DFT results

crystal	space group	functional	result
Rb2CrI2Cl2	Cmce	r²SCAN+U+rVV10	hole mass (along b) 1.2 m_e; hole mass (along c) 1.2 m_e; hole mass (along a) 5.8 m_e
Sr3Ce2HfN6	C2/m	DFT-r2SCAN	hole mass (at 17° from a) 1.1 m_e; hole mass (along b) 1.6 m_e; hole mass (at 17° from the normal to the ab plane) 2.5 m_e
SrCm2F8	C2/m	DFT-r2SCAN	hole mass (at 2° from a) 11 m_e
YAM (YAM)	-	DFT-r2SCAN	hole mass (at 4° from a) 4.9 m_e; hole mass (at 4° from the normal to the ab plane) 13 m_e; hole mass (along b) 22 m_e
Tl3Tm2YS6	C2/m	r²SCAN+rVV10	hole mass (normal to the ab plane) 0.19 m_e; hole mass (along b) 0.64 m_e; hole mass (along a) 0.64 m_e
Rb3RuO5	P3_121	DFT-r2SCAN	hole mass (in the ab plane) 46 m_e
MgFe2Cl8	C2/m	r²SCAN+U+rVV10	hole mass (along b) 2.7 m_e; hole mass (normal to the ab plane) 7.1 m_e; hole mass (along a) 42 m_e
Cs2HgSe2	Pbam	r²SCAN+rVV10	hole mass (along c) 1.7 m_e; hole mass (along a) 6.6 m_e; hole mass (along b) 20 m_e
Rb3Nd2DySe6	C2/m	r²SCAN+rVV10	hole mass (along a) 0.55 m_e; hole mass (along b) 0.55 m_e; hole mass (normal to the ab plane) 3.2 m_e
MnHAsO4·H2O	P2_1	r²SCAN+U+rVV10	hole mass (along a) 0.98 m_e
C24H36N2O6	P-1	r²SCAN+rVV10	hole mass (along c) 2.6 m_e; hole mass (at 20° from [1−10]) 31 m_e
Na2HF	R-3m	DFT-r2SCAN	hole mass (in the ab plane) 1.3 m_e
Zn2(O2)F4	C2/m	r²SCAN+rVV10	hole mass (along a) 4.6 m_e; hole mass (along b) 14 m_e
MgSn2O2(PO4)2	Fdd2	DFT-r2SCAN	hole mass (along b) 9.4 m_e; hole mass (along c) 12 m_e; hole mass (along a) 41 m_e
C4H10O6Zn	C2/c	r²SCAN+rVV10	hole mass (along b) 5.1 m_e; hole mass (along c) 8.9 m_e
SrAu2O2	I41/amd	DFT-r2SCAN	hole mass (in the ab plane) 0.81 m_e; hole mass (along c) 2.6 m_e